Computed values

| Formula | Symmetry | Theory | Result |
|---|---|---|---|
| cesium copper fluoride CsCuF<sub>4</sub> | P4/mmm | SCAN | unit cell volume 92.94 Å³; number of atoms in the cell 6; volume per atom 15.49 Å³ |
| hafnium zirconium ruthenium nitride Hf<sub>2</sub>ZrRuN<sub>4</sub> | P-6m2 | PET-MAD-S 1.6 (machine-learned potential) | volume of the conventional unit cell 89.92 Å³; number of formula units Z 1 |
| PtZn2Ga8 | C2/m | DFT (r2SCAN) | volume of the unit cell 395.1 Å³; number of atoms in the cell 22; volume per atom 17.96 Å³ |
| SnSr<sub>3</sub>OS<sub>4</sub> | Pca2<sub>1</sub> | DFT (r2SCAN) | unit-cell volume 875.5 Å³; number of atoms in the cell 36; volume per atom 24.32 Å³ |
| B3N2As | P63/mmc | DFT (LDA) | unit-cell volume 140.1 Å³; number of formula units Z 2 |
| cesium rubidium oxide CsRbO | F-43m | DFT (r2SCAN) | unit cell volume 340.7 Å³; number of atoms in the cell 12 |
| Li<sub>2</sub>Ge<sub>2</sub>Te<sub>3</sub> | C2/m | PET-MAD-S 1.6 (machine-learned potential) | volume of the unit cell (Z = 2) 404.3 Å³ |
| copper technetium fluoride CuTcF<sub>6</sub> | P-1 | DFT (r2SCAN) | volume of the conventional unit cell 100.2 Å³; number of formula units Z 1 |
| CdI2-type HfSe<sub>2</sub> | - | r2SCAN+D3(BJ) | unit-cell volume (Z = 1) 75.24 Å³ |
| CsNbO3 | Amm2 | DFT (r2SCAN) | volume of the conventional unit cell (Z = 2) 180.0 Å³ |
| HfZn<sub>2</sub>GeO<sub>6</sub> | P2<sub>1</sub>/c | hybrid DFT (HSE06) | unit cell volume 502.0 Å³; number of formula units Z 4 |
| intermetallic CaNi<sub>3</sub>Zn<sub>2</sub> | P6/mmm | DFT (r2SCAN) | volume of the conventional unit cell (Z = 1) 87.19 Å³ |